Calculated properties

## monoclinic AlK3Te3 (P21/c)
r2SCAN+rVV10 results
⟨V_Bader⟩(K): 23.9 Å^3
⟨V_Bader⟩(Al): 8.2 Å^3
⟨V_Bader⟩(Te): 59.5 Å^3

## tetragonal Co2YAs2 (I4/mmm)
r2SCAN results
⟨V_Bader⟩(Y): 15.1 Å^3
⟨V_Bader⟩(Co): 12.6 Å^3
⟨V_Bader⟩(As): 19.1 Å^3

## La2MoMnSi2C (Cm)
r2SCAN results
⟨V_Bader⟩(La): 22.0 Å^3
⟨V_Bader⟩(Mo): 17.6 Å^3
⟨V_Bader⟩(Mn): 13.8 Å^3
⟨V_Bader⟩(Si): 23.8 Å^3
⟨V_Bader⟩(C): 15.1 Å^3

## tetragonal Ga2AgPd3 (P4/mmm)
r2SCAN results
⟨V_Bader⟩(Pd): 16.7 Å^3
⟨V_Bader⟩(Ag): 16.7 Å^3
⟨V_Bader⟩(Ga): 11.6 Å^3

## tetragonal Pt5RhY8 (I-4)
r2SCAN results
⟨V_Bader⟩(Y): 15.9 Å^3
⟨V_Bader⟩(Rh): 32.2 Å^3
⟨V_Bader⟩(Pt): 33.8 Å^3

## orthorhombic InSr2TeS5 (Cmc21)
r2SCAN+rVV10 results
⟨V_Bader⟩(Sr): 19.2 Å^3
⟨V_Bader⟩(In): 17.8 Å^3
⟨V_Bader⟩(Te): 23.3 Å^3
⟨V_Bader⟩(S): 29.2 Å^3

## Mg4TiPt5 (P4/mmm)
r2SCAN results
⟨V_Bader⟩(Mg): 5.1 Å^3
⟨V_Bader⟩(Ti): 9.4 Å^3
⟨V_Bader⟩(Pt): 25.0 Å^3

## tetragonal AlAuCu (I4mm)
r2SCAN results
⟨V_Bader⟩(Cu): 13.7 Å^3
⟨V_Bader⟩(Au): 22.7 Å^3
⟨V_Bader⟩(Al): 6.7 Å^3

## monoclinic CdH4P2O4 (C2/c)
r2SCAN+rVV10 results
⟨V_Bader⟩(Cd): 14.7 Å^3
⟨V_Bader⟩(H): 9.7 Å^3
⟨V_Bader⟩(P): 4.8 Å^3
⟨V_Bader⟩(O): 16.4 Å^3

## triclinic Cr2Cs4S5 (P-1)
r2SCAN+rVV10 results
⟨V_Bader⟩(Cs): 37.7 Å^3
⟨V_Bader⟩(Cr): 11.8 Å^3
⟨V_Bader⟩(S): 34.8 Å^3

## alpha-AuSe (C2/m)
r2SCAN+rVV10 results
⟨V_Bader⟩(Au): 23.5 Å^3
⟨V_Bader⟩(Se): 23.5 Å^3

## orthorhombic Ni17Ca5Ge8 (Amm2)
r2SCAN results
⟨V_Bader⟩(Ca): 13.4 Å^3
⟨V_Bader⟩(Ni): 13.9 Å^3
⟨V_Bader⟩(Ge): 17.6 Å^3